When FeTe in Fm-3m is calculated with DFT (LDA) (remark: not the ground state), the magnetic moment is 2.82 μB per formula unit.
When hexagonal Li$_{2}$CaGe in P6$_{3}$mc, hexagonal is calculated with hybrid DFT (HSE06), the magnetic moment is 0.00 μB per formula unit.
We ran PBE+U on orthorhombic Ba$_{2}$CrAlO$_{5}$ in Imma, orthorhombic and found that its magnetic moment is 0.00 μB per formula unit.
When tetragonal iron diantimonide in I4/mcm, tetragonal is calculated with DFT (r2SCAN), the magnetic moment is 2.63 μB per formula unit.
When monoclinic arsenious sulfide in C2, monoclinic is calculated with r²SCAN+rVV10, the magnetic moment is 0.00 μB per formula unit.
We ran r²SCAN+U on tetragonal Sr$_{2}$TaMoO$_{6}$ in I4/m, tetragonal and found that its magnetic moment is 0.00 μB per formula unit.
We ran DFT (r2SCAN) on orthorhombic AgSbSiO$_{5}$ in Pnna, orthorhombic and found that its magnetic moment is 0.00 μB per formula unit.
When rhombohedral Ni$_{3}$Co$_{2}$MnO$_{8}$ in R$\bar{3}$m, rhombohedral is calculated with r²SCAN+U, the magnetic moment is 1.00 μB per formula unit.